La₂Pa₂Te₇ [#44] was studied in r²SCAN+rVV10, where its distance to the convex hull equals 30 meV per atom, its atomisation energy per atom equals 5.02 eV per atom, its total DOS at the Fermi energy equals 0.11 per eV per atom, its γ_band equals 2.9 mJ/(mol K²), its volumetric mass density equals 7.71 g/cm³ and its spin-orbit-corrected formation energy per atom equals -1.410 eV per atom.
Within r2SCAN, Lu5Re2C7 [Cmmm] is found to have a distance to the convex hull of 0.0 meV per atom, an atomisation energy per atom of 6.98 eV per atom, a total DOS at the Fermi energy of 0.19 per eV per atom, a γ_band of 6.4 mJ/(mol K²), a volumetric mass density of 11.89 g/cm³ and a spin-orbit-corrected formation energy per atom of -0.541 eV per atom.